Simulation summary

## Bi$_2$InO$_6$Y [Pc, no. 7], (001) plane strained biaxially by +1.2%
r2SCAN results
unit-cell edge length a: 5.770 Å
b-axis length: 6.162 Å
c lattice constant: 10.10 Å
density: 7.986 g/cm^3
average nearest-neighbor distance ⟨d$_{NN}$⟩: 2.198 Å
shortest In nearest-neighbour distance: 2.147 Å

## Al$_3$FeY$_{10}$ [P6$_3$/mmc, no. 194]
r2SCAN results
maximum spin moment within an atomic sphere: 1.98 Bohr magnetons

## S$_3$SnTl [P-1, no. 2]
r²SCAN+rVV10 results
number of 6s electrons per thallium atom in filled states: 1.9
DOS-weighted average of E − E$_{VBM}$ over occupied Tl 6s states: -4.06 eV
number of 6p electrons per thallium atom in filled states: 0.9
number of 5s electrons per tin atom in filled states: 1.2
DOS-weighted average of E − E$_{VBM}$ over occupied Sn 5s states: -8.16 eV
number of 5p electrons per tin atom in filled states: 2.0

## full-Heusler Pd$_2$SbY
r2SCAN results
most intense Raman peak: 69 1/cm

## Rb2LiRh3F12 [#166]
r2SCAN results
rubidium electric field gradient (V$_{zz}$): 1.04 ×10²¹ V/m²
EFG asymmetry parameter η at the Rb site: 0.00
absolute value of the nuclear quadrupole coupling constant of rubidium: 3.36 MHz
highest nuclear quadrupole resonance frequency of rubidium: 1.68 MHz
lithium electric field gradient (V$_{zz}$): 0.00 ×10²¹ V/m²
rhodium electric field gradient (V$_{zz}$): -10.9 ×10²¹ V/m²

## As$_3$BiSb$_2$Y$_6$ [C2/m, no. 12]
r²SCAN+rVV10 results
intensity reflection coefficient at 450 nm: 36 %
intensity reflection coefficient at 550 nm: 35 %
intensity reflection coefficient at 633 nm: 37 %
intensity reflection coefficient at 650 nm: 37 %

## MnF4 [I41md]
r²SCAN+U results
Curie temperature: 14 K
T$_{MF}$: 23 K
Curie-Weiss temperature θ$_{CW}$: 23 K
spin wave (SW) bandwidth W$_{SW}$: 8.7 meV
spin wave stiffness D: 6.2 meV Å²
exchange stiffness constant: 0.13 pJ/m
experimental value: MnF4 (amorphous): Curie-Weiss temperature -10 K (90 to 295 K, magnetic susceptibility)

## InS$_2$Ti [R-3m, no. 166]
r2SCAN results
G: 22.3 GPa
E: 57.7 GPa
Poisson's ratio: 0.30
density: 4.41 g/cm^3
bulk modulus: 46.5 GPa
A$_U$: 4.4

## AuBa$_2$Pt$_2$ [C2/c, no. 15]
r2SCAN results
shortest Pt–Pt bond length: 2.75 Å
shortest Pt–Au distance: 2.81 Å
shortest Ba–Pt distance: 3.14 Å

## NaNiPu$_2$S$_4$ [Cmcm, no. 63]
r2SCAN results
DOS at E$_F$ with SOC: 0.85 per eV per atom

## CrFO [P2$_1$/c, no. 14]
r²SCAN+U results
separation of the two highest valence bands in the VBM spin channel: 0.40 eV

## CaGaIn$_3$ [C2/m, no. 12]
r2SCAN results
number of 5s electrons per indium atom in filled states: 1.2
E$_F$-referenced center of mass of the occupied In 5s partial DOS: -5.23 eV
number of 5p electrons per indium atom in filled states: 2.0
E$_F$-referenced center of mass of the occupied In 5p partial DOS: -3.21 eV
number of 4s electrons per gallium atom in filled states: 1.2
E$_F$-referenced center of mass of the occupied Ga 4s partial DOS: -6.21 eV

## Ag$_6$O$_8$SSi [I4$_1$/amd, no. 141]
r²SCAN with spin–orbit coupling results
spin splitting of the valence band: 0.00 meV
α (VB spin splitting): 0.00 eV Å
CB spin splitting: 0.00 meV
spin-splitting strength α in the conduction band: 0.00 eV Å

## Zr4ZnGa [I422]
r2SCAN results
unit-cell edge length a: 6.927 Å
c lattice constant: 5.034 Å

## Fr$_2$MgSe$_2$ [Ibam, no. 72]
r²SCAN+rVV10 results
francium electric field gradient (V$_{zz}$): -10.3 ×10²¹ V/m²
EFG asymmetry parameter η at the Fr site: 0.39
magnesium electric field gradient (V$_{zz}$): -0.71 ×10²¹ V/m²
EFG asymmetry parameter η at the Mg site: 0.11
absolute value of the nuclear quadrupole coupling constant of magnesium: 3.42 MHz
highest nuclear quadrupole resonance frequency of magnesium: 1.02 MHz

## BaLaAg2Sb2 [P-3m1]
r²SCAN+rVV10 results
average volume per atom: 28.9 Å³ per atom